DFT results

Mg5CdS6 in Cm / DFT-LDA (remark: doubtful: it includes the strain energy of another functional's geometry) / ΔH_mix relative to CdS (F-43m) and MgS (F-43m) 0.163 meV/atom